Computed values

Compound & Symmetry & System & Method & Remark & Bulk modulus [GPa] \\
\hline
IrPdNi4Ge4Si2 & I4mm, No. 107 & - & DFT (PBEsol) & - & 161 \\
WTiSiGe & Pmm2 & - & PET-OMAD-S (machine-learned potential) & - & 171 \\
DyFeC$_2$ & Amm2, no. 38 & - & DFT (r2SCAN) & - & 154 \\
Ti$_8$CN$_7$ & Fm-3m, no. 225 & - & DFT (r2SCAN) & - & 293 \\
UIr2Si2 & I4/mmm & - & DFT (r2SCAN) & - & 187 \\
Lu$_3$Pd$_6$Ag$_2$Au & C2/m, no. 12 & - & DFT (PBEsol) & - & 147 \\
Ba$_2$Ni$_7$F$_{18}$ & P-1, no. 2 & - & r²SCAN+U & - & 84 \\
Ag$_2$CuInS$_4$ & Ama2, no. 40 & - & PET-OMat-S (machine-learned potential) & - & 60 \\
MgPdCuSn & F-43m, no. 216 & - & DFT (r2SCAN) & - & 109 \\
Ti$_4$NbS$_8$ & R-3m, no. 166 & - & DFT (r2SCAN) & - & 86 \\
La$_3$Mg$_3$Ni$_2$ & C2/m, no. 12 & - & DFT (r2SCAN) & - & 46 \\
TaPdPt$_2$ & Pmmn, no. 59 & - & DFT (r2SCAN) & - & 267 \\
Ba2Co(OH)6 & P21/c & - & r²SCAN+U & - & 44 \\
PbCrO(BO3) & Pnma & - & r²SCAN+U & - & 87 \\
CaBe2Ge2-type NdIr$_2$Si$_2$ & - & - & DFT (r2SCAN) & - & 186 \\
Y$_2$Ag$_2$Te & P-6m2, no. 187 & - & DFT (r2SCAN) & - & 65 \\
SrCu$_3$Ge$_4$O$_{12}$ & Im-3, no. 204 & on the lattice of SrCu3Sn4O12 & DFT (r2SCAN) & doubtful: two programs disagree under PBEsol & 84 \\
Y$_7$Cr$_8$O$_{24}$ & Cm, no. 8 & - & DFT (r2SCAN) & - & 200 \\
Ba5GeBi2 & Pnma & - & r²SCAN+rVV10 & - & 25 \\
RhCo$_6$Pt & P-6m2, no. 187 & - & MACE-MPA-0 (machine-learned potential) & - & 216 \\
ordered GaP$_{0.5}$As$_{0.5}$ & P2$_1$/m, no. 11 & - & DFT (PBEsol) & - & 71 \\
TiMo$_4$Al & C2/m, no. 12 & - & EAM (force field) & - & 172 \\
Sr$_2$Rh$_4$ZnSn$_3$ & P-4m2, no. 115 & - & DFT (r2SCAN) & - & 100 \\
AgMg2Nb2O8 & P-1 & - & DFT (r2SCAN) & - & 123 \\